{"compound": "CsRb2Cd2Cl7", "space_group": "I4/mmm, No. 139", "method": "r²SCAN+rVV10", "average QTAIM charge of Cs [e]": 0.88, "average QTAIM charge of Rb [e]": 0.88, "average QTAIM charge of Cd [e]": 1.23, "average QTAIM charge of Cl [e]": -0.73}
{"compound": "Li2Ni3O6", "space_group": "P-1, No. 2", "method": "r²SCAN+U", "average QTAIM charge of Li [e]": 0.91, "average QTAIM charge of Ni [e]": 1.47, "average QTAIM charge of O [e]": -1.04}
{"compound": "YGaAl4", "space_group": "Immm, No. 71", "method": "r2SCAN meta-GGA", "average QTAIM charge of Y [e]": 1.38, "average QTAIM charge of Ga [e]": -0.45, "average QTAIM charge of Al [e]": -0.23}
{"compound": "Ta3SeI4Br3", "space_group": "P3m1, No. 156", "method": "r²SCAN+rVV10", "average QTAIM charge of Ta [e]": 1.43, "average QTAIM charge of Se [e]": -0.75, "average QTAIM charge of I [e]": -0.49, "average QTAIM charge of Br [e]": -0.53}
{"compound": "CaYZnIn", "space_group": "P4mm, No. 99", "method": "r2SCAN meta-GGA", "average QTAIM charge of Ca [e]": 1.30, "average QTAIM charge of Y [e]": 1.44, "average QTAIM charge of Zn [e]": -1.37, "average QTAIM charge of In [e]": -1.38}
{"compound": "Bi3SbTe2", "space_group": "C2/c", "method": "r²SCAN+rVV10", "average QTAIM charge of Bi [e]": 0.41, "average QTAIM charge of Sb [e]": -0.29, "average QTAIM charge of Te [e]": -0.47}
{"compound": "antimony monohydride (SbH)", "space_group": "C2/m, No. 12", "method": "r²SCAN+rVV10", "average QTAIM charge of Sb [e]": 0.01, "average QTAIM charge of H [e]": -0.01}
{"compound": "CsNaZnI4", "space_group": "P21/m, No. 11", "method": "r²SCAN+rVV10", "average QTAIM charge of Cs [e]": 0.83, "average QTAIM charge of Na [e]": 0.88, "average QTAIM charge of Zn [e]": 0.80, "average QTAIM charge of I [e]": -0.63}
{"compound": "Ta3VRu2", "space_group": "Cmmm, No. 65", "method": "r2SCAN meta-GGA", "average QTAIM charge of Ta [e]": 0.77, "average QTAIM charge of V [e]": 0.35, "average QTAIM charge of Ru [e]": -1.33}
{"compound": "Ca4Te3S", "space_group": "P2/c", "method": "r²SCAN+rVV10", "average QTAIM charge of Ca [e]": 1.49, "average QTAIM charge of Te [e]": -1.46, "average QTAIM charge of S [e]": -1.56}
{"compound": "KBeAcF6", "space_group": "P21/m, No. 11", "method": "r2SCAN meta-GGA", "average QTAIM charge of K [e]": 0.91, "average QTAIM charge of Be [e]": 1.78, "average QTAIM charge of Ac [e]": 2.51, "average QTAIM charge of F [e]": -0.87}
{"compound": "Ti3V3Sn2", "space_group": "Pmm2, No. 25", "method": "r2SCAN meta-GGA", "average QTAIM charge of Ti [e]": 0.80, "average QTAIM charge of V [e]": 0.22, "average QTAIM charge of Sn [e]": -1.54}
{"compound": "K2Li2PdO4", "space_group": "C2/m, No. 12", "method": "r2SCAN meta-GGA", "average QTAIM charge of K [e]": 0.82, "average QTAIM charge of Li [e]": 0.87, "average QTAIM charge of Pd [e]": 1.35, "average QTAIM charge of O [e]": -1.18}
{"compound": "Cs2SiTe2S", "space_group": "C2/m, No. 12", "method": "r²SCAN+rVV10", "average QTAIM charge of Cs [e]": 0.79, "average QTAIM charge of Si [e]": 1.69, "average QTAIM charge of Te [e]": -0.93, "average QTAIM charge of S [e]": -1.42}
{"compound": "Cu(C3H4O3N)2·2H2O", "space_group": "P-1", "method": "r²SCAN+rVV10", "average QTAIM charge of N [e]": -0.66, "average QTAIM charge of H [e]": 0.36, "average QTAIM charge of Cu [e]": 1.23, "average QTAIM charge of C [e]": 0.79, "average QTAIM charge of O [e]": -1.12}
{"compound": "Hg3PaSe2Br6", "space_group": "C2/m", "method": "r²SCAN+rVV10", "average QTAIM charge of Hg [e]": 0.41, "average QTAIM charge of Pa [e]": 2.41, "average QTAIM charge of Se [e]": -0.25, "average QTAIM charge of Br [e]": -0.52}